Simulation summary

Formula & Symmetry & Theory & Result \\
\hline
ordered WS$_{1.5}$Te$_{0.5}$ & P3m1, #156 & PBE+D3(BJ) & volume of the conventional unit cell 113.4 Å³; number of atoms in the cell 6 \\
ordered In$_{0.5}$Ga$_{0.5}$As & P3m1, #156 & DFT (PBE) & volume of the conventional unit cell 106.8 Å³; number of atoms in the cell 4; volume per atom 26.70 Å³ \\
intermetallic Pt$_{4}$Pd & R$\bar{3}$m, #166 & EAM (force field) & volume of the conventional unit cell (hexagonal axes, 15 atoms) 224.1 Å³; volume per atom 14.94 Å³ \\
ordered GaAs$_{0.2}$Sb$_{0.8}$ & P4/mmm, #123 & PET-OMAD-S (machine-learned potential) & volume of the conventional unit cell 217.9 Å³; number of atoms in the cell 10 \\
intermetallic Fe$_{14}$CoAl & Cmmm, #65 & r2SCAN meta-GGA & volume of the conventional unit cell (Z = 2) 376.6 Å³ \\
intermetallic TaRu$_{2}$ & P6$_{4}$22, #181 & PET-MAD-S 1.6 (machine-learned potential) & volume of the conventional unit cell (9 atoms) 138.2 Å³ \\
Cr$_{2}$IrC$_{2}$ (chromium iridium carbide) & Immm, #71 & DFT (PBE) & volume of the conventional unit cell (20 atoms) 201.6 Å³; volume per atom 10.08 Å³ \\
Pt2Cu & I4/mmm & MACE-MPA-0 (machine-learned potential) & volume of the conventional unit cell 86.79 Å³; number of atoms in the cell 6 \\